First-principles data

Q: What does r²SCAN+rVV10 give for Ca4Au2Bi5 in P2/m?
A: The average net Bader charge per Ca atom is 1.38 e, the average net Bader charge per Au atom is -1.03 e and the average net Bader charge per Bi atom is -0.69 e.

Q: What does r²SCAN+rVV10 give for Zn$_7$Cu$_4$PdRh$_4$Ge$_2$ in P4/mmm?
A: The net magnetic moment μ is 0.00 Bohr magnetons per atom.

Q: What does r²SCAN give for W$_2$Sr$_2$N$_5$ in C2/m?
A: The elastic modulus c$_{46}$ is 13.8 GPa.

Task: estimate the r²SCAN result for Ga$_2$SrP$_2$ in P6$_3$/mmc.
Answer: isochoric specific heat capacity (298 K) 0.395 J/g·K

Q: What does r²SCAN give for amorphous manganese-tantalum-silicon (66 at.% Mn, 18 at.% Ta and 16 at.% Si) (remark: a learned potential made the glass)?
A: The material density is 8.565 g/cm3, the ⟨CN⟩ is 12.37, the bond length (mean) is 2.725 Å and the energy of formation from the elements is -0.031 eV/atom.

Q: What does HSE give for MgAg$_3$Rb$_3$Br$_8$ in R$\bar{3}$m?
A: The calculated direct gap E$_g$^dir is 3.87 eV and the calculated band-gap energy (incl. SOC) is 3.70 eV.

Task: estimate the r²SCAN+U, harmonic result for TaVO5 in P21/c (element: V).
Answer: square root of the one-axis MSD of vanadium atoms at 298 K calculated with r²SCAN+U 0.071 Å

Task: estimate the r²SCAN result for HfVP$_3$O$_{12}$ in R3c.
Answer: distance to the convex hull 51 meV atom⁻¹, cohesive energy E$_c$ 5.90 eV/atom, D$_{calc}$ 3.62 g/cm3 and formation energy E$_f$ calculated with spin–orbit coupling (SOC) -2.648 eV/atom

Task: estimate the HSE result for VSe2 in Pnma.
Answer: net magnetic moment μ 0.36 Bohr magnetons per atom

Q: What does r²SCAN+U give for FeSO$_4$F in P$\bar{1}$?
A: The distance to the convex hull is 0.0 meV atom⁻¹ and the D$_{calc}$ is 3.33 g/cm3.

Q: What does r²SCAN give for NaPtF6 in P312?
A: The calculated direct gap E$_g$^dir is 0.19 eV and the calculated band-gap energy (incl. SOC) is 0.25 eV.

Task: estimate the r²SCAN+rVV10 result for Tl$_3$CsSe$_2$ in C2/m.
Answer: enthalpy of formation -0.67 eV/atom

Task: estimate the r²SCAN result for a neutral Ga vacancy (next to 3 Ga, 2 Pt and 4 Zr) in ZrPtGa2 in Pnma (32-atom cell, from the pure elements).
Answer: defect formation energy 2.15 eV

Q: What does r²SCAN+rVV10 give for SnGe2Br6 in P-3m1?
A: The enthalpy of formation is -0.61 eV/atom.

Q: What does r²SCAN with HSE06 band edges give for the VAu$_2$–gallium phosphide (001) interface (remark: this method failed its lab check)?
A: The φ$_{Bn}$ is 1.16 eV and the φ$_{Bp}$ is 1.07 eV.

Task: estimate the r²SCAN result for a (11$\bar{2}$0) slab of AuMn$_2$C in R$\bar{3}$m (5.8 Å thin film).
Answer: net magnetic moment μ 1.64 Bohr magnetons per atom